With r²SCAN, we obtain for C3HF6KO4S2 (C2/c, monoclinic) a r2SCAN gap without the coupling of 5.64 eV.
With r²SCAN, we obtain for AgBiF4 (I41md, tetragonal) a r2SCAN gap without the coupling of 3.48 eV.
Calculations on RbBaNbS4 (P21/m) with r²SCAN yield a r2SCAN gap without the coupling of 2.57 eV.
With r²SCAN, we obtain for LuZrF7 (P21, monoclinic) a r2SCAN gap without the coupling of 6.50 eV.